Computed values

Calculations on magnesium zinc beryllium telluride (MgZn15Be16Te32) (space group I-4m2) with HSEsol yield a unit cell volume of 3196 Å³, a number of formula units Z of 2 and a volume per atom of 24.97 Å³. Calculations on HfNbCN (space group P4/mmm) with PBE yield a unit cell volume of 46.15 Å³ and a number of atoms in the cell of 4. Calculations on WC-type NbN (space group P-6m2) with AM05 yield a unit cell volume (2 atoms) of 21.18 Å³. Calculations on cobalt boride (Co3B2) (space group Cmc21) with r2SCAN yield a unit cell volume (Z = 4) of 168.2 Å³.